DFT results

| compound | symmetry | system | method | remark | result |
|---|---|---|---|---|---|
| Al3Cu | P42/n, no. 86 | - | DFT-r2SCAN | - | D(EF) 0.31 per eV per atom |
| Ga4TiO8 | C2/m | Cl on O's site, site 4i at 0.44 0 0.08 | r2SCAN with HSE06 band edges | further charges may be stable | ZPL (h⁺ capture at q = 0) 3.48 eV; lattice reorganization energy λ (h⁺ capture, initial q = 0) 0.84 eV; average phonon energy for hole capture in charge state 0 74 meV; lower bound on the electron–phonon coupling strength (Huang–Rhys S) for hole capture at defect charge 0 11.4; classical barrier for nonradiative hole capture in charge state 0 2.07 eV; Eem (radiative h⁺ capture, initial charge 0) 2.64 eV |